Calculated properties

We ran DFT-r2SCAN on crystalline Y on amorphous Al2O3 with 2 O/nm² between them (remark: a learned potential made the glass; this method failed its lab check) and found that its effective work function is 3.262 eV.
When Ga$_2$InB$_2$P$_5$ (R3m) is calculated with MACE-MPA-0 (machine-learned potential) (remark: without LO-TO splitting), the highest optical phonon frequency at Γ is 591 cm⁻¹.